compound	space group	case	functional	remark	result
hexagonal ZnAu$_3$	P$\bar{6}$m2	Ga$_\text{Zn}$ center, site fraction 1/9	r2SCAN	doubtful	DOS within ~0.4 eV of E$_F$ 0.333 states/eV per atom
hexagonal MoW$_2$TaSe$_8$	P$\bar{6}$m2	neutral Mo$_\text{Se}$ center (site 2 of 4), 36 atoms/cell	r2SCAN	-	DOS within ~0.4 eV of E$_F$ 0.376 states/eV per atom
monoclinic Y$_5$LaAs$_5$P	Cm	-	PBEsol	-	DOS within ~0.4 eV of E$_F$ 0.141 states/eV per atom; energy of mixing ΔE$_{mix}$ (reference states: LaY$_5$As$_6$ and LaY$_5$P$_6$, both in space group C2/m) 1.653 meV atom⁻¹
triclinic Al$_4$Ga$_4$Mg$_5$	P$\bar{1}$	neutral Vac$_\text{Mg}$ center (4-fold site), 26 atoms/cell	optB88-vdW	-	DOS within ~0.4 eV of E$_F$ 0.429 states/eV per atom
hexagonal Al$_6$FeSi$_2$	P$\bar{6}$2m	Ge$_\text{Si}$ center, site fraction 1/6	HSE06	-	DOS within ~0.4 eV of E$_F$ 0.251 states/eV per atom
TiW2NbSe8	P-6m2	In substituting for W, 12.5% In	r2SCAN	-	DOS within ~0.4 eV of E$_F$ 0.446 states/eV per atom
PtPdSi	Pm	Co substituting for Pt (site 1 of 3), 1 in 12	PBEsol	-	DOS within ~0.4 eV of E$_F$ 0.287 states/eV per atom
Nb3Ir	Pm-3n	-	r²SCAN+rVV10	-	DOS within ~0.4 eV of E$_F$ 0.686 states/eV per atom